Computed values

## a-La₂O₃, Pt at an interstitial site (Ptᵢ), mean across sites
HSE06 results
remark: this method missed its lab check; a learned potential made the glass
vertical charge transition level above the VBM, charge +4 to +3: 2.46 eV
Ec − E_vert(+4→+3): 2.30 eV
vertical charge transition level above the VBM, charge +3 to +2: 2.12 eV
Ec − E_vert(+3→+2): 2.64 eV
vertical charge transition level above the VBM, charge +1 to +2: 0.04 eV
Ec − E_vert(+1→+2): 4.73 eV